Computed values

Formula & Symmetry & Theory & Result \\
\hline
KS$_{2}$F$_{9}$ & P$\bar{1}$ & r2SCAN+rVV10 & electric field gradient (EFG) V$_{zz}$ at potassium nuclei 0.89 ×10²¹ V/m²; η of the EFG at K 0.97; modulus of the potassium nuclear quadrupole coupling e²Qq/h 1.30 MHz; highest NQR transition frequency for K 0.747 MHz \\
Ag$_{3}$Mg$_{2}$Sr & P6/mmm & r²SCAN & electric field gradient (EFG) V$_{zz}$ at strontium nuclei 2.11 ×10²¹ V/m²; η of the EFG at Sr 0.00; modulus of the strontium nuclear quadrupole coupling e²Qq/h 15.5 MHz; highest NQR transition frequency for Sr 2.59 MHz; electric field gradient (EFG) V$_{zz}$ at magnesium nuclei -0.82 ×10²¹ V/m²; η of the EFG at Mg 0.00 \\
Rh$_{2}$Zr$_{3}$Sc$_{2}$ & C2/m & r²SCAN & electric field gradient (EFG) V$_{zz}$ at scandium nuclei 1.73 ×10²¹ V/m²; η of the EFG at Sc 0.21; modulus of the scandium nuclear quadrupole coupling e²Qq/h 9.20 MHz; highest NQR transition frequency for Sc 1.96 MHz; electric field gradient (EFG) V$_{zz}$ at rhodium nuclei -8.04 ×10²¹ V/m²; η of the EFG at Rh 0.91 \\
BaIr2B2 & Fddd & r²SCAN & electric field gradient (EFG) V$_{zz}$ at barium nuclei -9.32 ×10²¹ V/m²; η of the EFG at Ba 0.81; modulus of the barium nuclear quadrupole coupling e²Qq/h 53.2 MHz; highest NQR transition frequency for Ba 29.3 MHz; electric field gradient (EFG) V$_{zz}$ at boron nuclei 1.15 ×10²¹ V/m²; η of the EFG at B 0.84 \\
YHo$_{2}$Rb$_{3}$S$_{6}$ & C2/m & r2SCAN+rVV10 & electric field gradient (EFG) V$_{zz}$ at yttrium nuclei 2.25 ×10²¹ V/m²; η of the EFG at Y 0.00 \\
Ca3LaTe4 & Cmmm & r2SCAN+rVV10 & electric field gradient (EFG) V$_{zz}$ at lanthanum nuclei -0.54 ×10²¹ V/m²; η of the EFG at La 0.81; modulus of the lanthanum nuclear quadrupole coupling e²Qq/h 2.70 MHz; highest NQR transition frequency for La 0.538 MHz \\
AgAu2Bi2 & P4/mbm & r²SCAN & electric field gradient (EFG) V$_{zz}$ at silver nuclei 6.92 ×10²¹ V/m²; η of the EFG at Ag 0.00; electric field gradient (EFG) V$_{zz}$ at bismuth nuclei 5.37 ×10²¹ V/m²; modulus of the bismuth nuclear quadrupole coupling e²Qq/h 54.8 MHz; highest NQR transition frequency for Bi 9.06 MHz \\
BiEu$_{2}$S$_{4}$ & Pnma & r²SCAN & electric field gradient (EFG) V$_{zz}$ at bismuth nuclei -13.3 ×10²¹ V/m²; η of the EFG at Bi 0.51; modulus of the bismuth nuclear quadrupole coupling e²Qq/h 136 MHz; highest NQR transition frequency for Bi 22.2 MHz \\
C$_{14}$H$_{23}$NO$_{2}$ & P$\bar{1}$ & r2SCAN+rVV10 & electric field gradient (EFG) V$_{zz}$ at nitrogen nuclei 3.08 ×10²¹ V/m²; η of the EFG at N 0.55; modulus of the nitrogen nuclear quadrupole coupling e²Qq/h 1.52 MHz; highest NQR transition frequency for N 1.35 MHz \\
gadolinium aluminate perovskite & Pnma & r²SCAN & electric field gradient (EFG) V$_{zz}$ at gadolinium nuclei -13.3 ×10²¹ V/m²; η of the EFG at Gd 0.42; modulus of the gadolinium nuclear quadrupole coupling e²Qq/h 409 MHz; highest NQR transition frequency for Gd 210 MHz; electric field gradient (EFG) V$_{zz}$ at aluminum nuclei 0.166 ×10²¹ V/m²; η of the EFG at Al 0.95 \\
RbCeP2S6 & P21/c & r2SCAN+rVV10 & electric field gradient (EFG) V$_{zz}$ at rubidium nuclei 1.90 ×10²¹ V/m²; η of the EFG at Rb 0.06; modulus of the rubidium nuclear quadrupole coupling e²Qq/h 6.12 MHz; highest NQR transition frequency for Rb 3.06 MHz \\
Tc$_{2}$Ba$_{6}$ON$_{6}$ & R$\bar{3}$ & r²SCAN & electric field gradient (EFG) V$_{zz}$ at nitrogen nuclei 5.72 ×10²¹ V/m²; η of the EFG at N 0.20; modulus of the nitrogen nuclear quadrupole coupling e²Qq/h 2.83 MHz; highest NQR transition frequency for N 2.26 MHz \\
ZnCoSrP & P4/nmm & r2SCAN+rVV10 & electric field gradient (EFG) V$_{zz}$ at strontium nuclei -6.16 ×10²¹ V/m²; η of the EFG at Sr 0.00; modulus of the strontium nuclear quadrupole coupling e²Qq/h 45.4 MHz; highest NQR transition frequency for Sr 7.57 MHz; electric field gradient (EFG) V$_{zz}$ at cobalt nuclei -1.54 ×10²¹ V/m²; η of the EFG at Co 0.00 \\
Pt$_{3}$Pd$_{3}$Mo & P6$_{3}$/m & r²SCAN & electric field gradient (EFG) V$_{zz}$ at molybdenum nuclei -2.47 ×10²¹ V/m²; η of the EFG at Mo 0.00; modulus of the molybdenum nuclear quadrupole coupling e²Qq/h 1.31 MHz; highest NQR transition frequency for Mo 0.394 MHz; electric field gradient (EFG) V$_{zz}$ at palladium nuclei 4.00 ×10²¹ V/m²; η of the EFG at Pd 0.38 \\
CaNaAsO$_{4}$ & Pnma & r²SCAN & electric field gradient (EFG) V$_{zz}$ at sodium nuclei 1.03 ×10²¹ V/m²; η of the EFG at Na 0.61; modulus of the sodium nuclear quadrupole coupling e²Qq/h 2.59 MHz; highest NQR transition frequency for Na 1.38 MHz; electric field gradient (EFG) V$_{zz}$ at calcium nuclei 2.91 ×10²¹ V/m²; η of the EFG at Ca 0.04 \\
GaPdTm & Pnma & r²SCAN & electric field gradient (EFG) V$_{zz}$ at palladium nuclei 11.6 ×10²¹ V/m²; η of the EFG at Pd 0.29; modulus of the palladium nuclear quadrupole coupling e²Qq/h 185 MHz; highest NQR transition frequency for Pd 54.5 MHz; electric field gradient (EFG) V$_{zz}$ at gallium nuclei 8.04 ×10²¹ V/m²; η of the EFG at Ga 0.14 \\